| compound | space group | method | result |
|---|---|---|---|
| YSi2VO8 | I-4m2 | SevenNet-l3i5 (machine-learned potential) | cell volume V (Z = 2) 266.3 Å³ |
| Cr2AlC MAX phase | P63/mmc | GGA-PBEsol | cell volume V (Z = 2) 86.24 Å³; volume per atom 10.78 Å³ |
| TiMo | Pm-3m | PET-OMat-S (machine-learned potential) | cell volume V (2 atoms) 31.56 Å³ |
| orthorhombic Sc3GaN4 | Pmmm | r²SCAN | cell volume V 88.11 Å³; number of atoms in the cell 8 |
| monoclinic Cu2HgSnSTe3 | Cm | r²SCAN | cell volume V (Z = 2) 445.7 Å³ |
| elpasolite Rb2KLuF6 | Fm-3m | r²SCAN | cell volume V (40 atoms) 792.0 Å³ |
| orthorhombic CaCl2 | Pnnm | optB86b-vdW | cell volume V 164.2 Å³; number of formula units Z 2; volume per atom 27.36 Å³ |
| monoclinic Ag4MnCoAl2S8 | C2 | MACE-MPA-0 (machine-learned potential) | cell volume V (Z = 2) 686.3 Å³; volume per atom 21.45 Å³ |